Computed values

With AM05, we obtain for tetragonal NiPd$_2$Zn (#123) a unit cell volume of 52.15 Å³ and a number of formula units Z of 1.
With r2SCAN+U, we obtain for trigonal Na$_3$MnScO$_3$F$_2$ (#156) a unit cell volume of 120.6 Å³, a number of atoms in the cell of 10 and a volume per atom of 12.06 Å³.
With PBEsol, we obtain for orthorhombic Hf$_3$Nb$_3$N$_4$O$_6$ (#38) a unit cell volume (32 atoms) of 422.6 Å³.
Calculations on rhombohedral InGa$_2$ (#166) with r2SCAN+SOC yield a unit cell volume (hexagonal axes) of 205.9 Å³, a number of formula units Z of 3 and a volume per atom of 22.88 Å³.
Calculations on AgRuTaO5 (Pca21) with r2SCAN yield a unit cell volume of 389.4 Å³ and a number of atoms in the cell of 32.
With r2SCAN+rVV10, we obtain for B2 europium(II) telluride a unit cell volume (Z = 1) of 62.48 Å³ and a volume per atom of 31.24 Å³.
With LDA, we obtain for TaPbSe2 (P-6m2) a unit cell volume (Z = 1) of 92.85 Å³.
Calculations on tetragonal Zr$_2$Ag (#139) with PBE yield a unit cell volume of 128.9 Å³ and a number of formula units Z of 2.
With r2SCAN, we obtain for orthorhombic YThW$_2$N$_6$ (#44) a unit cell volume of 243.6 Å³ and a number of atoms in the cell of 20.
Calculations on tetragonal Zr$_5$Co$_4$Cu (#123) with HSE06 yield a unit cell volume (10 atoms) of 160.3 Å³ and a volume per atom of 16.03 Å³.
With PET-OMat-S (machine-learned potential), we obtain for rock-salt BaS (Fm-3m) a unit cell volume (8 atoms) of 269.3 Å³ and a volume per atom of 33.66 Å³.
With r2SCAN, we obtain for cubic Na$_3$LuF$_6$ (#206) a unit cell volume of 1165 Å³, a number of atoms in the cell of 80 and a volume per atom of 14.56 Å³.
Calculations on tetragonal Cu$_6$InSn (#123) with PBE yield a unit cell volume (8 atoms) of 116.3 Å³.
Calculations on tetragonal Ta$_2$Pt$_2$In (#139) with PET-OMAD-S (machine-learned potential) yield a unit cell volume (Z = 2) of 175.2 Å³.
Calculations on rhombohedral Sn$_2$Mn$_3$S$_3$Se$_2$ (#160) with PBEsol yield a unit cell volume (hexagonal axes, Z = 3) of 757.5 Å³.
With PBE, we obtain for orthorhombic TaWSi (#62) a unit cell volume (Z = 4) of 187.4 Å³ and a volume per atom of 15.62 Å³.
With PET-OMAD-S (machine-learned potential), we obtain for monoclinic In$_2$Al$_2$N$_3$As (#6) a unit cell volume of 121.8 Å³, a number of formula units Z of 1 and a volume per atom of 15.23 Å³.
With PBEsol, we obtain for LaMgZn2Al2 (P-3m1) a unit cell volume (Z = 1) of 119.6 Å³ and a volume per atom of 19.93 Å³.
With vdW-DF, we obtain for AlBN2 (P-3m1) a unit cell volume (8 atoms) of 103.3 Å³ and a volume per atom of 12.91 Å³.
Calculations on monoclinic Cd$_3$MnZn$_2$O$_6$ (#8) with PBE yield a unit cell volume (24 atoms) of 353.7 Å³.
With PBEsol, we obtain for hexagonal NbCu$_3$Al$_2$ (#194) a unit cell volume (12 atoms) of 162.6 Å³.
With PET-OMat-S (machine-learned potential), we obtain for orthorhombic ZrPtSi$_2$ (#31) a unit cell volume (8 atoms) of 127.2 Å³ and a volume per atom of 15.90 Å³.
Calculations on rhombohedral SrPb$_3$S$_2$Se$_2$ (#166) with PET-OMAD-S (machine-learned potential) yield a unit cell volume (hexagonal axes, 24 atoms) of 659.3 Å³.
Calculations on Y6FeCo3Ni14 (R3m) with PBE yield a unit cell volume (hexagonal axes, 72 atoms) of 1040 Å³.